DFT results

1. NbTiO4 in P-421m, #113: DFT-PBE (remark: another spin order may be lower) magnetic moment 0.56 μB per formula unit
2. V2O5 in Cc, #9: r2SCAN+rVV10 total spin moment 0.00 μB/formula unit
3. CuBaGe in P63/mmc, #194: r2SCAN+rVV10 total spin moment 0.00 μB per formula unit
4. Ti3Mn3Te2O16 in Cm, #8: r2SCAN+U magnetic moment 5.00 μB/formula unit
5. Rb2Sb2Fe2O7 in P-3m1: PBE+U total spin moment 0.00 μB/formula unit
6. Ti4SiAs3 in P-6m2, #187: DFT-r2SCAN net magnetic moment 0.00 μB/formula unit
7. TiTa4Mn5 in P4/mmm: DFT-r2SCAN magnetic moment 0.28 μB/formula unit
8. V4Bi2BaO16 in P-3, #147: r2SCAN+rVV10 net moment 0.00 μB/formula unit
9. LiTlZr2S4 in R-3m: DFT-r2SCAN total magnetic moment per formula unit 0.00 μB
10. Cu3Cl4 in I-42m: B3LYP net magnetisation 0.13 μB per formula unit
11. ScNdSi in I4/mmm, #139: PBEsol+SOC magnetic moment 3.95 μB per formula unit
12. CuGaBr4 in P-42c: HSEsol magnetic moment per formula unit 0.00 μB
13. Cs2VF4 in I4/mmm: DFT-PBEsol total spin moment per formula unit 0.00 μB
14. VFe2O5 in C2/c, #15: r2SCAN+U total spin moment 0.00 μB/formula unit
15. As2FeAlO6 in R3m, #160: PBEsol0 (remark: another spin order may be lower) net magnetic moment 5.0 μB per formula unit
16. AcTe in Fm-3m, #225: r2SCAN+rVV10 magnetic moment per formula unit 0.00 μB